{"formula": "tetragonal Sr₃YSbTe₃", "sg": "P4/mmm", "xc": "r²SCAN+rVV10", "magnetic moment per atom [Bohr magnetons per atom]": 0.00}
{"formula": "cubic Hg₂NI", "sg": "Fd3̄m", "xc": "r²SCAN+rVV10", "magnetic moment per atom [Bohr magnetons per atom]": 0.00}
{"formula": "rhombohedral CsPt₃TlPb₃", "sg": "R3̄m", "xc": "DFT-r2SCAN", "magnetic moment per atom [Bohr magnetons per atom]": 0.00}
{"formula": "hexagonal Mn₃Ir₃Ga₂B", "sg": "P6̄2m", "xc": "DFT-r2SCAN", "magnetic moment per atom [Bohr magnetons per atom]": 1.37}
{"formula": "HgZn2S3", "sg": "Cc", "xc": "r²SCAN+rVV10", "magnetic moment per atom [Bohr magnetons per atom]": 0.00}
{"formula": "fluorite thorium dioxide", "xc": "DFT-r2SCAN", "magnetic moment per atom [Bohr magnetons per atom]": 0.00}
{"formula": "Ni2Zn2Ga", "sg": "I4/mmm", "xc": "DFT-r2SCAN", "magnetic moment per atom [Bohr magnetons per atom]": 0.00}
{"formula": "LiNbO3-type zinc metastannate", "sg": "R3c", "xc": "r²SCANh", "magnetic moment per atom [Bohr magnetons per atom]": 0.00}
{"formula": "orthorhombic BaSr₂", "sg": "Immm", "xc": "DFT-r2SCAN", "magnetic moment per atom [Bohr magnetons per atom]": 0.00}
{"formula": "trigonal Re₂H", "sg": "P3̄m1", "xc": "DFT-PBE", "magnetic moment per atom [Bohr magnetons per atom]": 0.00}
{"formula": "monoclinic Au(NH₃)Br", "sg": "P2₁/m", "xc": "r²SCAN+D4", "magnetic moment per atom [Bohr magnetons per atom]": 0.00}
{"formula": "trigonal BeZrN₂", "sg": "P3m1", "xc": "DFT-r2SCAN", "magnetic moment per atom [Bohr magnetons per atom]": 0.00}